Calculated properties

## AgBi7Cl8O8 (P4mm)
HSE06+D3 results
formation energy from the elements: -1.14 eV atom⁻¹

## Ag5Al7Dy (Imm2)
r2SCAN results
formation energy from the elements: -0.19 eV atom⁻¹

## La3Si4 (Immm)
r2SCAN results
formation energy from the elements: -0.78 eV atom⁻¹

## MoSe0.233Te1.767 (P63/mmc), random alloy
r2SCAN+rVV10 results
formation energy from the elements: -0.35 eV atom⁻¹